{"compound": "β-germanium disulfide", "space_group": "P21/c", "system": "Sm-for-Ge substitution, Wyckoff position 4e at (0.17, 0.69, 0.78)", "method": "r²SCAN+rVV10 with HSE06 band edges", "full width at half maximum of the emission band at 300 K for electron capture at charge 0 [eV]": 0.44}